r2SCAN meta-GGA predicts that Ga2Fe7Sc3 (R-3m) has a shear modulus G of 76.3 GPa, an E-modulus of 187 GPa, a ν of 0.22, a volumetric mass density of 6.28 g/cm3, a bulk modulus of elasticity of 113 GPa and an elastic anisotropy index Aᵁ of 0.09.
In experiments on BaMnO3 (β, hexagonal, P63/mmc), the density is 6.11 g/cm³ (X-ray density). r2SCAN+U gives 4H-BaMnO3 (P63/mmc) a shear modulus G of 82.9 GPa, an E-modulus of 206 GPa, a ν of 0.24, a volumetric mass density of 6.26 g/cm3, a bulk modulus of elasticity of 132 GPa and an elastic anisotropy index Aᵁ of 0.18.
r2SCAN meta-GGA predicts that MoSc5N6 (C2/m) has a shear modulus G of 172 GPa, an E-modulus of 410 GPa, a ν of 0.19, a volumetric mass density of 5.06 g/cm3, a bulk modulus of elasticity of 222 GPa and an elastic anisotropy index Aᵁ of 0.01.
r2SCAN meta-GGA predicts that Ni4CaB (P6/mmm) has a shear modulus G of 66.5 GPa, an E-modulus of 174 GPa, a ν of 0.31, a volumetric mass density of 6.48 g/cm3, a bulk modulus of elasticity of 150 GPa and an elastic anisotropy index Aᵁ of 0.12.
r2SCAN meta-GGA predicts that NiCo5 (P-62m) has a shear modulus G of 88.2 GPa, an E-modulus of 234 GPa, a ν of 0.33, a volumetric mass density of 9.23 g/cm3, a bulk modulus of elasticity of 229 GPa and an elastic anisotropy index Aᵁ of 0.55.
r2SCAN meta-GGA gives antiperovskite ZnMn3N (Pm-3m) a shear modulus G of 79 GPa and an E-modulus of 197 GPa.
r2SCAN meta-GGA gives RuSr2O5 (Pnma) a shear modulus G of 50.4 GPa, an E-modulus of 129 GPa, a ν of 0.28, a volumetric mass density of 5.57 g/cm3, a bulk modulus of elasticity of 99.0 GPa and an elastic anisotropy index Aᵁ of 0.11.
r2SCAN meta-GGA predicts that Al3CuPd2Y3 (P-62m) has a shear modulus G of 43.9 GPa, an E-modulus of 115 GPa, a ν of 0.30, a volumetric mass density of 5.91 g/cm3, a bulk modulus of elasticity of 97.5 GPa and an elastic anisotropy index Aᵁ of 0.25.
r2SCAN meta-GGA gives SnZnBa (P4/nmm) a shear modulus G of 21.6 GPa, an E-modulus of 53.5 GPa, a ν of 0.24, a volumetric mass density of 5.82 g/cm3, a bulk modulus of elasticity of 34.0 GPa and an elastic anisotropy index Aᵁ of 0.50.
r2SCAN meta-GGA predicts that Ru3Ba2O10 (C2/m) has a shear modulus G of 23.0 GPa, an E-modulus of 61.6 GPa, a ν of 0.34, a volumetric mass density of 5.74 g/cm3, a bulk modulus of elasticity of 50.4 GPa and an elastic anisotropy index Aᵁ of 11.
r2SCAN meta-GGA predicts that Al9InNi6Tb2 (P6/mmm) has a shear modulus G of 83 GPa and an E-modulus of 204 GPa.
r2SCAN meta-GGA predicts that LaFeNi (Imma) has a shear modulus G of 26.9 GPa, an E-modulus of 73.1 GPa, a ν of 0.36, a volumetric mass density of 8.05 g/cm3, a bulk modulus of elasticity of 85.8 GPa and an elastic anisotropy index Aᵁ of 0.80.